DFT results

[DFT (r2SCAN)] tetragonal Sr2Mn2CuAs2O2 (I-4m2): energy above the convex hull = 0.0 meV per atom, cohesive energy per atom = 4.42 eV atom⁻¹, DOS(EF) = 0.14 per eV per atom, band value of the electronic specific heat coefficient = 2.97 mJ/(mol K²), theoretical density = 5.75 g/cc
[DFT (r2SCAN)] Hf7Co2As2 (Imm2): energy above the convex hull = 46 meV per atom, cohesive energy per atom = 6.04 eV atom⁻¹, DOS(EF) = 0.67 per eV per atom, band value of the electronic specific heat coefficient = 17.5 mJ/(mol K²), theoretical density = 12.18 g/cc, DFT+SOC formation energy = -0.618 eV atom⁻¹
[DFT (r2SCAN)] monoclinic TiTaS3 (P21/m): energy above the convex hull = 106 meV per atom, cohesive energy per atom = 5.68 eV atom⁻¹, DOS(EF) = 0.40 per eV per atom, band value of the electronic specific heat coefficient = 4.75 mJ/(mol K²), theoretical density = 6.09 g/cc, DFT+SOC formation energy = -1.378 eV atom⁻¹
[DFT (r2SCAN)] FeNiGe4 (I4/mcm): energy above the convex hull = 178 meV per atom, cohesive energy per atom = 4.07 eV atom⁻¹, DOS(EF) = 0.34 per eV per atom, band value of the electronic specific heat coefficient = 4.80 mJ/(mol K²), theoretical density = 7.77 g/cc
[DFT (r2SCAN)] MgPt2Zn3 (P6/mmm): energy above the convex hull = 56 meV per atom, cohesive energy per atom = 3.46 eV atom⁻¹, DOS(EF) = 0.33 per eV per atom, band value of the electronic specific heat coefficient = 4.68 mJ/(mol K²), theoretical density = 10.17 g/cc, DFT+SOC formation energy = -0.520 eV atom⁻¹
[DFT (r2SCAN)] rhombohedral Eu3TcO6 (R-3): energy above the convex hull = 0.0 meV per atom, cohesive energy per atom = 5.81 eV atom⁻¹, DOS(EF) = 1.09 per eV per atom, band value of the electronic specific heat coefficient = 25.8 mJ/(mol K²), theoretical density = 7.22 g/cc
[DFT (r2SCAN)] tetragonal LaScGa2 (P4/mmm): energy above the convex hull = 68 meV per atom, cohesive energy per atom = 4.05 eV atom⁻¹, DOS(EF) = 0.55 per eV per atom, band value of the electronic specific heat coefficient = 5.16 mJ/(mol K²), theoretical density = 5.98 g/cc
[r2SCAN+rVV10] monoclinic Zr3AsTe3 (P21/m): energy above the convex hull = 16 meV per atom, cohesive energy per atom = 5.22 eV atom⁻¹, DOS(EF) = 0.46 per eV per atom, band value of the electronic specific heat coefficient = 7.56 mJ/(mol K²), theoretical density = 6.69 g/cc, DFT+SOC formation energy = -1.138 eV atom⁻¹
[DFT (r2SCAN)] tetragonal Ir2TiSn (I4/mmm): energy above the convex hull = 37 meV per atom, cohesive energy per atom = 6.20 eV atom⁻¹, DOS(EF) = 0.15 per eV per atom, band value of the electronic specific heat coefficient = 1.36 mJ/(mol K²), theoretical density = 14.55 g/cc, DFT+SOC formation energy = -0.626 eV atom⁻¹
[DFT (r2SCAN)] monoclinic CuAg6 (C2/m): energy above the convex hull = 49 meV per atom, cohesive energy per atom = 2.97 eV atom⁻¹, DOS(EF) = 0.27 per eV per atom, band value of the electronic specific heat coefficient = 4.41 mJ/(mol K²), theoretical density = 10.23 g/cc
[DFT (r2SCAN)] orthorhombic Sn2AsP (Amm2): energy above the convex hull = 38 meV per atom, cohesive energy per atom = 3.22 eV atom⁻¹, DOS(EF) = 0.27 per eV per atom, band value of the electronic specific heat coefficient = 2.52 mJ/(mol K²), theoretical density = 6.02 g/cc, DFT+SOC formation energy = -0.021 eV atom⁻¹
[r2SCAN+rVV10] monoclinic In6Te7 (P21/m): energy above the convex hull = 55 meV per atom, cohesive energy per atom = 2.95 eV atom⁻¹, DOS(EF) = 0.04 per eV per atom, band value of the electronic specific heat coefficient = 1.2 mJ/(mol K²), theoretical density = 6.48 g/cc, DFT+SOC formation energy = -0.374 eV atom⁻¹
[DFT (r2SCAN)] tetragonal Ti2Ni2PdPtAl2 (P-4m2): energy above the convex hull = 50 meV per atom, cohesive energy per atom = 5.21 eV atom⁻¹, DOS(EF) = 0.81 per eV per atom, band value of the electronic specific heat coefficient = 15.28 mJ/(mol K²), theoretical density = 8.51 g/cc, DFT+SOC formation energy = -0.748 eV atom⁻¹
[DFT (r2SCAN)] orthorhombic YZrIr2Ga4 (Amm2): energy above the convex hull = 51 meV per atom, cohesive energy per atom = 5.21 eV atom⁻¹, DOS(EF) = 0.55 per eV per atom, band value of the electronic specific heat coefficient = 10.32 mJ/(mol K²), theoretical density = 10.09 g/cc, DFT+SOC formation energy = -0.783 eV atom⁻¹
[DFT (r2SCAN)] tetragonal Li4NiCuGa2 (P-4m2): energy above the convex hull = 10 meV per atom, cohesive energy per atom = 2.82 eV atom⁻¹, DOS(EF) = 0.35 per eV per atom, band value of the electronic specific heat coefficient = 6.64 mJ/(mol K²), theoretical density = 4.69 g/cc
[r2SCAN+rVV10] rhombohedral Ra6BiBr8 (R-3): energy above the convex hull = 88 meV per atom, cohesive energy per atom = 3.73 eV atom⁻¹, DOS(EF) = 0.37 per eV per atom, band value of the electronic specific heat coefficient = 12.9 mJ/(mol K²), theoretical density = 5.67 g/cc, DFT+SOC formation energy = -2.095 eV atom⁻¹
[DFT (r2SCAN)] tetragonal YScMn2Si2 (P4mm): energy above the convex hull = 33 meV per atom, cohesive energy per atom = 4.63 eV atom⁻¹, DOS(EF) = 0.54 per eV per atom, band value of the electronic specific heat coefficient = 7.62 mJ/(mol K²), theoretical density = 4.60 g/cc
[DFT (r2SCAN)] orthorhombic La3Ru2Ga9 (Immm): energy above the convex hull = 63 meV per atom, cohesive energy per atom = 4.18 eV atom⁻¹, DOS(EF) = 0.25 per eV per atom, band value of the electronic specific heat coefficient = 8.4 mJ/(mol K²), theoretical density = 7.70 g/cc
[DFT (r2SCAN)] W3Ru3Pt2 (Pmmm): energy above the convex hull = 71 meV per atom, cohesive energy per atom = 6.91 eV atom⁻¹, DOS(EF) = 0.60 per eV per atom, band value of the electronic specific heat coefficient = 11.36 mJ/(mol K²), theoretical density = 17.62 g/cc, DFT+SOC formation energy = -0.138 eV atom⁻¹
[DFT (r2SCAN)] monoclinic Ag8SeS2 (C2/m): energy above the convex hull = 85 meV per atom, cohesive energy per atom = 2.87 eV atom⁻¹, DOS(EF) = 0.14 per eV per atom, band value of the electronic specific heat coefficient = 3.7 mJ/(mol K²), theoretical density = 7.69 g/cc
[DFT (r2SCAN)] tetragonal SmRu2P2 (I4/mmm): energy above the convex hull = 0.0 meV per atom, DOS(EF) = 0.41 per eV per atom, band value of the electronic specific heat coefficient = 4.80 mJ/(mol K²), theoretical density = 8.61 g/cc
[DFT (r2SCAN)] Nb3Co6Si2 (Im-3m): energy above the convex hull = 43 meV per atom, cohesive energy per atom = 5.54 eV atom⁻¹, DOS(EF) = 0.76 per eV per atom, band value of the electronic specific heat coefficient = 19.8 mJ/(mol K²), theoretical density = 8.39 g/cc
[DFT (r2SCAN)] orthorhombic La2Mg3Sn4 (Cmce): energy above the convex hull = 33 meV per atom, cohesive energy per atom = 3.46 eV atom⁻¹, DOS(EF) = 0.41 per eV per atom, band value of the electronic specific heat coefficient = 8.82 mJ/(mol K²), theoretical density = 5.72 g/cc, DFT+SOC formation energy = -0.576 eV atom⁻¹
[r2SCAN+rVV10] tetragonal Ca2Lu2CSb2 (I4/mmm): energy above the convex hull = 0.0 meV per atom, cohesive energy per atom = 4.93 eV atom⁻¹, DOS(EF) = 0.03 per eV per atom, band value of the electronic specific heat coefficient = 0.56 mJ/(mol K²), theoretical density = 6.50 g/cc, DFT+SOC formation energy = -1.091 eV atom⁻¹
[r2SCAN+rVV10] monoclinic La6P2OSe3 (C2/m): energy above the convex hull = 84 meV per atom, cohesive energy per atom = 5.86 eV atom⁻¹, DOS(EF) = 0.26 per eV per atom, band value of the electronic specific heat coefficient = 7.4 mJ/(mol K²), theoretical density = 6.11 g/cc
[DFT (r2SCAN)] La2MgZr (P4/mmm): energy above the convex hull = 130 meV per atom, cohesive energy per atom = 3.75 eV atom⁻¹, DOS(EF) = 1.05 per eV per atom, band value of the electronic specific heat coefficient = 9.92 mJ/(mol K²), theoretical density = 5.45 g/cc
[DFT (r2SCAN)] orthorhombic Sr2Pt2GaAl (Ibam): energy above the convex hull = 33 meV per atom, cohesive energy per atom = 4.46 eV atom⁻¹, DOS(EF) = 0.60 per eV per atom, band value of the electronic specific heat coefficient = 8.52 mJ/(mol K²), theoretical density = 7.85 g/cc, DFT+SOC formation energy = -0.882 eV atom⁻¹
[DFT (r2SCAN)] hexagonal MgAg2Ga (P63/mmc): energy above the convex hull = 9 meV per atom, cohesive energy per atom = 2.69 eV atom⁻¹, DOS(EF) = 0.25 per eV per atom, band value of the electronic specific heat coefficient = 2.36 mJ/(mol K²), theoretical density = 7.03 g/cc
[DFT (r2SCAN)] orthorhombic La3Zn3Ge (Imm2): energy above the convex hull = 91 meV per atom, cohesive energy per atom = 3.36 eV atom⁻¹, DOS(EF) = 0.78 per eV per atom, band value of the electronic specific heat coefficient = 12.95 mJ/(mol K²), theoretical density = 6.25 g/cc
[r2SCAN+rVV10] trigonal BaAg2SnSb2 (P-3m1): energy above the convex hull = 95 meV per atom, cohesive energy per atom = 3.33 eV atom⁻¹, DOS(EF) = 0.06 per eV per atom, band value of the electronic specific heat coefficient = 0.84 mJ/(mol K²), theoretical density = 7.18 g/cc, DFT+SOC formation energy = -0.389 eV atom⁻¹
[DFT (r2SCAN)] tetragonal CaPd4Al8 (I4/mmm): energy above the convex hull = 33 meV per atom, cohesive energy per atom = 4.33 eV atom⁻¹, DOS(EF) = 0.26 per eV per atom, band value of the electronic specific heat coefficient = 7.9 mJ/(mol K²), theoretical density = 5.39 g/cc
[DFT (r2SCAN)] Ca5Pd2Sb (I4/mcm): energy above the convex hull = 24 meV per atom, cohesive energy per atom = 3.41 eV atom⁻¹, DOS(EF) = 0.46 per eV per atom, band value of the electronic specific heat coefficient = 8.72 mJ/(mol K²), theoretical density = 3.98 g/cc, DFT+SOC formation energy = -0.766 eV atom⁻¹